Simulation summary

MoW3Rh8 in No. 2; BEEF-vdW (remark: doubtful: it includes the strain energy of another functional's geometry); energy relative to the Cm order 0.022 meV/atom